WV3In12O28 (space group Imm2, no. 44) was studied in DFT (r2SCAN), where its formation energy equals -2.01 eV/atom. AlNi7 (space group I4/mmm, no. 139) was studied in EAM (force field), where its elastic constant C44 equals 91.62 GPa, its Poisson's ratio (Hill average) equals 0.309, its longitudinal speed of sound in a polycrystal equals 5.431 km/s, its transverse speed of sound in a polycrystal equals 2.853 km/s and its elastic Debye temperature equals 421.5 K. Cs3CdI5 (space group Pnma) was studied in r2SCAN+rVV10 shifted to the HSE06 gap, where its refractive index at long wavelengths equals 1.85, its electronic permittivity equals 3.42, its refractive index at 589 nm equals 1.90, its birefringence at long wavelengths equals 0.026, its birefringence at 589 nm equals 0.028 and its Abbe number equals 22. Sr4CdO5 (space group C2/m, no. 12) was studied in DFT (r2SCAN), where its density equals 5.507 g/cm³, its mean distance to the nearest neighbour equals 2.501 Å, its lattice constant a equals 11.87 Å, its lattice constant b equals 3.598 Å, its lattice constant c equals 8.776 Å and its β of the conventional cell equals 119.1 °. Within DFT (r2SCAN), Ag2CdSiTe4 (space group I-42m) is found to have a lowest optical phonon at the zone centre (negative if imaginary) of 28.55 cm⁻¹. Within DFT (r2SCAN), Sr2MgIr2 (space group C2/c) is found to have a quadrupole coupling size (Mg) of 10.8 MHz and a highest NQR line (Mg) of 3.11 MHz. Within r2SCAN+rVV10, P21/m MoTe2(001) on P-3m1 PtS2(0001) is found to have a shortest distance across of 3.54 Å and an interface dipole of -0.386 eV. La5AsTe4 (space group I4/mmm, no. 139) was studied in r2SCAN+rVV10, where its mean Bader basin volume (La) equals 24.5 Å³, its mean Bader basin volume (As) equals 38.2 Å³ and its mean Bader basin volume (Te) equals 42.0 Å³. ordered GaP0.25As0.5Sb0.25 (space group I-4, no. 82) (-1% uniaxial strain along [110]) was studied in LC-ωPBE, where its lowest optical phonon at the zone centre (negative if imaginary) equals 90.24 cm⁻¹. Within r2SCAN + SOC, ordered Mg0.25Zn0.75Te (space group I-42m, no. 121) is found to have a undoped Seebeck coefficient with scattering by density of states (900 K) of -960 μV/K. Experimentally, In2O3 (Ia-3) has a surface electron affinity of 4.5 eV. Within DFT (r2SCAN), the (110) surface of bixbyite In2O3 (space group Ia-3) (ending in InO2 over In2O2, from the bulk band edges) is found to have a surface electron affinity of 4.69 eV. Within MACE-MPA-0 (machine-learned potential), BeMg2O3 (space group Cc, no. 9) is found to have a formation energy of -2.72 eV/atom. Within r2SCAN+U, UIn2NaI6 (space group R3, no. 146) is found to have a volume of 45.1 Å³/atom. Na3Fe2SnO6 (space group C2) was studied in r2SCAN+U, where its energy above hull equals 1 meV/atom, its density equals 4.86 g/cm³ and its formation energy with spin-orbit coupling equals -1.835 eV/atom. Within r2SCAN with HSE06's shift, Ge30Si16Se54 glass (at.%) (remark: a learned potential made the glass) is found to have a refractive index at 1550 nm of 2.890. Within DFT (r2SCAN), Ca2Ir2GaSn3 (space group Cm) is found to have a states at the Fermi level per eV per atom of its element (Ca 3d) of 0.29, a states at the Fermi level per eV per atom of its element (Ir 5d) of 0.42, a states at the Fermi level per eV per atom of its element (Ga 4s) of 0.040, a states at the Fermi level per eV per atom of its element (Ga 4p) of 0.31, a states at the Fermi level per eV per atom of its element (Sn 5s) of 0.037 and a states at the Fermi level per eV per atom of its element (Sn 5p) of 0.34.